First-principles data

Within r2SCAN+rVV10, RbTlI$_{2}$ in P4/mmm is found to have a unit cell volume of 155.2 Å³ and a number of formula units Z of 1.